crystal & symmetry & method & result \\
\hline
VWC & P31m & r²SCAN+SOC & unit cell volume (Z = 3) 104.5 Å³ \\
Ca3Ni7SiGe & R3m & MACE-MPA-0 (machine-learned potential) & unit cell volume (hexagonal axes) 549.0 Å³; number of atoms in the cell 36 \\